Calculated properties

* Rb2CdCl3F (Immm): r2SCAN+rVV10 m_e* 0.48 m₀
* LiAgTeCl6 (P-31c): r2SCAN+rVV10 m_e* 1.20 m₀